- paraelectric tin thiohypodiphosphate: r2SCAN shear modulus 12.4 GPa, Young's modulus 30.7 GPa, Poisson ratio 0.24, density 3.39 g/cm³, hydrostatic bulk modulus 18.3 GPa, universal anisotropy index 2.3 [experiment: Sn2P2S6 (Pc): density = 3.54 g/cm³ (298 K)]
- HoCrO4 (I4122): r2SCAN+U mean Bader basin volume (Ho) 12.5 Å³, mean Bader basin volume (Cr) 7.6 Å³, mean Bader basin volume (O) 14.4 Å³
- Ga3Ir4SnSr2 (P-4m2): r2SCAN colour CIELAB (L*) 82, colour CIELAB (a*) -1, colour CIELAB (b*) 4, colour CIELAB (C*) 5
- AlAu3 (C2/m): r2SCAN volume 16.9 Å³ per atom
- Ni2CuAl4 (R-3m): r2SCAN nearest neighbours (Ni–Al) 2.42 Å, nearest neighbours (Cu–Al) 2.53 Å
- gamma-germanium nitride (Fd-3m), ε_[001] = +1%, uniaxial: Hartree-Fock energy relative to the unstrained cell 1.115 meV/atom, uniaxial stress, positive in tension 3.716 GPa
- pseudobrookite magnesium dititanate, +1.6% (010) biaxial strain, out-of-plane dimension fixed: PBEsol (remark: doubtful) mean electron effective mass 1.71 electron masses
- Ba3CaRhO6 (R-3c): r2SCAN quadrupole coupling size (O) 5.93 MHz, highest NQR line (O) 1.78 MHz
- MnFe6CoB4 (Cmm2): PBEsol density of states within about 0.4 eV of the Fermi level 0.944 states/eV per atom, spin polarisation near the Fermi level 3.54 %, largest spin moment on one atom 1.838 μB
- AsCo2SbTe2 (P2_1): PBEsol shear modulus (Hill average) 81.35 GPa, Young's modulus (Hill average) 198.7 GPa, Poisson's ratio (Hill average) 0.221, longitudinal speed of sound in a polycrystal 5.162 km/s, transverse speed of sound in a polycrystal 3.089 km/s
- As4Ba2In2Mg (C2/m): r2SCAN+rVV10 shifted to the HSE06 gap computed onset above band gap 0.79 eV, onset of direct absorption at 10 per μm 2.06 eV, direct absorption at 589 nm 10 per μm, efficiency of an ideal solar cell 0.5 μm thick by direct absorption 10.2 %
- NaCaFeAmO6 (F-43m): HSE06 sizes of the largest moments within atomic spheres (Fe) 3.82 μB, sizes of the largest moments within atomic spheres (Am) 3.60 μB, sizes of the largest moments within atomic spheres (O) 0.10 μB
- Cu2WSe4 (I-42m): r2SCAN+rVV10 energy above hull 6 meV/atom, cohesive energy 4.29 eV/atom, density 6.33 g/cm³, formation energy with spin-orbit coupling -0.357 eV/atom
- ZnBeSe2 (I-42d), Zn vacancy: HSE06 transition level above valence band (-1/-2) 0.98 eV, transition level below conduction band (-1/-2) 2.63 eV
- ClCsORb2 (Amm2): r2SCAN+rVV10 electron density of states mass 0.42 m_e, effective density of conduction states at 300 K 6.9e+18 per cm³, distance to the next conduction band 1.26 eV, hole mass 1.3 m_e, hole density of states mass 6.4 m_e, effective density of valence states at 300 K 4.1e+20 per cm³
- Ag2Au3Sn (R32), in the unit cell of Au3In2Sn: r2SCAN+SOC density of states within about 0.2 eV of the Fermi level 0.347 states/eV per atom